According to PET-OMAD-S (machine-learned potential), LaPt3B (space group P4mm) has a bulk modulus of 170 GPa. According to PBEsol, V<sub>5</sub>MnFe<sub>4</sub> (space group P4/mmm, #123) (+3% biaxial strain in the (001) plane) has a mean density of states in a window of roughly ±0.2 eV centred on E<sub>F</sub> of 1.161 states/eV per atom, a spin polarisation near the Fermi level of 50.15 %, a max. atomic spin moment m<sub>s</sub> of 0.916 μ_B, an E(ε) − E(0) of 18.83 meV atom⁻¹ and an average in-plane normal stress (+ tensile, − compressive) of 9.217 GPa. At the r2SCAN level, ZrNiRuZn (space group Pmmm, #47) shows a dip position in the reflection spectrum of 400 nm and a dip reflectance of 50 %. At the r²SCAN+U level, Ti<sub>3</sub>NbO<sub>8</sub> (space group Cmc2<sub>1</sub>, #36) shows an energy above the convex hull of 103 meV atom⁻¹ and a density ρ of 4.24 g/cm^3. According to r2SCAN, RbEuCr<sub>2</sub>O<sub>8</sub> (space group C2/m, #12) has an energy above the convex hull of 0.0 meV atom⁻¹, a cohesive energy of the solid of 4.97 eV/atom and a density ρ of 3.52 g/cm^3. According to HSE06, a Mg dopant on a Ga site neighboring interstitial Ga in beta-gallia (space group C2/m, #12) has a metastable (0/+) defect level above the top of the valence band of 3.82 eV and a metastable (0/+) defect level below the bottom of the conduction band of 0.36 eV. According to r²SCAN+U, Ce<sub>6</sub>PaO<sub>12</sub> (space group R-3, #148) has an on-site magnetic moment m_Ce of 0.78 μ_B. According to rev-vdW-DF2, HfTiSSe2Te (space group Pm) (+4.5% shear strain between [001] and [010]) (remark: doubtful: the cells may differ in a second way, such as a distortion that only some of them made, so their differences needn't come from the stated change) has a mean density of states in a window of roughly ±0.2 eV centred on E<sub>F</sub> of 0.191 states/eV per atom and an E(ε) − E(0) of 5.314 meV atom⁻¹. According to r2SCAN, Ca2Co5Si4 (space group Fmmm) has a calcium 3d density of states at the Fermi energy per eV per calcium atom of 0.23, a cobalt 3d density of states at the Fermi energy per eV per cobalt atom of 0.34 and a silicon 3p density of states at the Fermi energy per eV per silicon atom of 0.20. According to r²SCAN+rVV10, a (111)-oriented Sr<sub>2</sub>SnGeTe<sub>4</sub> surface (space group P2/m, #10) (terminated by Sr<sub>2</sub>SnGeTe<sub>4</sub> over Sr<sub>2</sub>SnGeTe<sub>4</sub>) has a calculated electronic band gap of the surface of 1.42 eV. According to r2SCAN, Sr<sub>2</sub>AgAu<sub>3</sub>Ge<sub>4</sub> (space group P-4m2, #115) has a cell volume per atom of 21.5 Å³/atom. According to r2SCAN, lithium monosilicide (space group I4<sub>1</sub>/a, #88) (remark: metallic, and in good metals electrons carry most of the heat) has a Pugh's ductility index (B/G) of 1.37, a longitudinal wave velocity of 7.67 km s⁻¹, a transverse elastic wave velocity v<sub>t</sub> of 4.66 km s⁻¹, an average elastic wave velocity v<sub>m</sub> of 5.15 km s⁻¹, a T<sub>Debye</sub> of 614 K and a minimum lattice thermal conductivity κ<sub>min</sub> of 1.5 W/m-K.